First-principles data

## BiO6SbSn (space group P312), oxygen monovacancy (V_O), in the growth limit that most favours this defect
r2SCAN with HSE06 band edges results
remark: further charges may be stable
ΔHf (EF = E_VBM + Eg/2): 1.51 eV

## beryllium oxide (space group P42/mnm), substitutional carbon impurity at the oxygen site (C_O), in the growth limit that most favours this defect
r2SCAN with HSE06 band edges results
ΔHf (EF = E_VBM + Eg/2): 4.80 eV